Within r2SCAN+rVV10, K2CuBr2Cl2 (Fmmm) is found to have a net magnetic moment μ of 0.00 μB per atom.
rhombohedral pyrochlore La₃Zn₂Sb₃O₁₄ was studied in r2SCAN meta-GGA (remark: has imaginary modes), where its most imaginary phonon frequency equals -75 cm-1 and its upper limit of the phonon spectrum equals 761 cm-1.
Within r2SCAN meta-GGA, RuO₃ (P6₃22) is found to have an electron–phonon coupling constant λ of 0.26, a Σλ_ν/λ for the three lowest phonon branches (ν = 1–3) of 12 %, a superconducting critical temperature Tc of 0.00 K, an anisotropic superconducting transition temperature of 0.00 K, an electronic heat capacity coefficient renormalised by electron-phonon coupling of 3.7 mJ/(K² mol of formula units) and a sum of the spin-up and spin-down DOS at the Fermi energy of 0.31 per eV per atom.
In₂STe₂ (Imm2) was studied in HSE06 hybrid DFT, where its theoretical VBM–CBM gap equals 1.91 eV.
Within r2SCAN meta-GGA, InAlO2 (R-3m) (at 600 K) (remark: These force constants put the top of the spectrum at 704 cm⁻¹, where frozen waves give 798, so the fit is doubtful) is found to have a 100 × F_cubic/F_harmonic at classical thermal displacements of 19, a percent of heat-carrying phonon scattering due to four-phonon processes of 17 and a percent of lattice heat conduction due to interband phonon tunneling of 2.
FeCO3 (C2/c) (at 300 K) was studied in r2SCAN+U, where its median mean free path of heat-carrying phonons equals 12 nm, its median heat-carrier speed equals 3.1 km/s and its median heat-carrier lifetime equals 3.6 ps.
Within r2SCAN+rVV10, tetragonal Ni₃P(110) on orthorhombic Zn₂SnO₄(001) [spinel (100)] (remark: this method failed a lab check: work of separation) is found to have a work of separation of 1.62 J/m².
Within HSE06 hybrid DFT, TlSnSbO₆ (P4₂nm) is found to have a theoretical smallest valence-to-conduction band separation at the same k-point of 1.76 eV, a theoretical band gap with SOC of 1.67 eV and a theoretical spin-orbit-corrected direct band-gap energy of 1.78 eV.